Simulation summary

monoclinic KMo2O2Cl6 (space group C2/m)
functional: r2SCAN+U+rVV10
layer spacing in the crystal: 5.83 Å
shortest contact between layers: 3.57 Å